Computed values

compound; space group; system; method; isomer shift against a source in SmPd3 (Gd) [mm/s]; quadrupole coupling (Gd) [mm/s]; field gradient Vzz (Gd) [×10²¹ V/m²]; field gradient's asymmetry (Gd)
GdIn; Pmmm; 155Gd Mössbauer spectrum; r2SCAN meta-GGA; 0.39; 0.44; 1.00; 0.96